We ran r²SCAN+D4 on Cl1 Nb1 O4 [P2_1, No. 4] and found that its unit cell volume is 174.1 Å³, its number of atoms in the cell is 12 and its volume per atom is 14.51 Å³.
We ran HSE06+D3 on GaBiCl6 [P312] and found that its unit cell volume is 229.6 Å³ and its number of formula units Z is 1.
We ran SevenNet-0 (machine-learned potential) on Ac4Cd4AsP3O4 [I4mm] and found that its unit cell volume is 694.7 Å³ and its number of atoms in the cell is 32.
When As4 Cs1 Fe4 Sr1 [C2/m, No. 12] is calculated with DFT (PBEsol), the volume of the unit cell is 387.9 Å³ and the number of atoms in the cell is 20.
When Ga2 Ni1 Sc1 [Cmcm, No. 63] is calculated with SevenNet-l3i5 (machine-learned potential), the volume of the unit cell (Z = 4) is 250.8 Å³ and the volume per atom is 15.67 Å³.
We ran MACE-MPA-0 (machine-learned potential) on Ge2 S1 Te1 [Cm, No. 8] and found that its unit cell volume is 198.5 Å³ and its number of formula units Z is 2.
We ran HSE06 hybrid DFT on Cu2 Ge1 S4 Sr1 [P3_221, No. 154] and found that its conventional cell volume (24 atoms) is 500.7 Å³.
When Fe6Co3PdNi2 [P4/mmm] is calculated with DFT (PBEsol), the unit-cell volume (12 atoms) is 136.0 Å³ and the volume per atom is 11.33 Å³.
When copper(II) orthovanadate (Cu3V2O8) [P-1, No. 2] is calculated with PBE0, the conventional cell volume is 164.7 Å³, the number of atoms in the cell is 13 and the volume per atom is 12.67 Å³.
We ran r2SCAN meta-GGA on H2 Mn1 Np1 O6 [P-1, No. 2] and found that its volume of the unit cell (10 atoms) is 106.8 Å³.
When BaZrN2 [P4/nmm] is calculated with HSEsol, the conventional cell volume (8 atoms) is 141.5 Å³.
When In2AlP2As [P3m1] is calculated with DFT (PBEsol), the volume of the unit cell is 294.2 Å³ and the number of atoms in the cell is 12.
We ran HSE06 hybrid DFT on Ag2 Cd1 Ge1 Se4 [Pna2_1, No. 33] and found that its unit cell volume is 856.3 Å³, its number of atoms in the cell is 32 and its volume per atom is 26.76 Å³.
When BaCaZr2O6 [Amm2] is calculated with rigid-ion Morse (force field), the conventional cell volume is 288.9 Å³ and the number of formula units Z is 2.
When calcium nitride bromide (Ca2NBr) [R-3m, No. 166] is calculated with r2SCAN meta-GGA, the cell volume (hexagonal axes, 12 atoms) is 244.9 Å³.
When Cd2 Mg1 S4 Zn1 [Pc, No. 7] is calculated with r2SCAN meta-GGA, the conventional cell volume is 369.3 Å³ and the number of atoms in the cell is 16.
When Sc6GeTe5 [C2/m] is calculated with r²SCAN+rVV10, the cell volume V is 589.7 Å³, the number of atoms in the cell is 24 and the volume per atom is 24.57 Å³.
We ran r²SCAN+D4 on half-Heusler zirconium nickel tin [F-43m, No. 216] and found that its conventional cell volume is 227.0 Å³ and its number of formula units Z is 4.
When MgGeN2 [P63/mmc] is calculated with r2SCAN meta-GGA, the conventional cell volume (8 atoms) is 111.3 Å³ and the volume per atom is 13.92 Å³.
When Ag7 P3 Pb1 S12 [P2_1/c, No. 14] is calculated with HSEsol (remark: it relaxed far from the starting structure), the conventional cell volume is 1971 Å³, the number of atoms in the cell is 92 and the volume per atom is 21.42 Å³.
We ran DFT-LDA on trigonal Te [P3121] and found that its unit-cell volume (3 atoms) is 92.96 Å³.
We ran HSE06 hybrid DFT on Ca1 La2 O6 Ti1 [R-3, No. 148] and found that its unit-cell volume (hexagonal axes, Z = 3) is 407.9 Å³.
When Na4Li5(BO3)3 [C2/c] is calculated with r2SCAN meta-GGA, the volume of the unit cell (84 atoms) is 836.6 Å³ and the volume per atom is 9.960 Å³.
We ran rev-vdW-DF2 on In4 S1 Se3 Te2 [R3m, No. 160] and found that its volume of the conventional unit cell (hexagonal axes) is 805.7 Å³ and its number of formula units Z is 3.